[PBEsol] orthorhombic CSi₇ (Amm2, orthorhombic): unit-cell volume = 276.5 Å³, number of formula units Z = 2
[vdW-DF2] Cs-I: unit-cell volume = 214.9 Å³, number of atoms in the cell = 2
[PBE] tetragonal HfNbC₂ (P4/mmm, tetragonal): unit-cell volume (4 atoms) = 47.41 Å³
[r2SCAN+U] triclinic CaVO₃ (P-1, triclinic): unit-cell volume (10 atoms) = 107.8 Å³